AlGaN₂(0001) contacted by Li
functional: r2SCAN
specific interface energy γ_i: 0.21 J/m^2